formula & space group & system & theory & site-averaged isomer shift δ$_{IS}$ (rel. to SmPd$_3$ source) [mm/s] \\
\hline
Gd3Zn11 & Immm & 155Gd Mössbauer spectrum & r2SCAN & 0.46 \\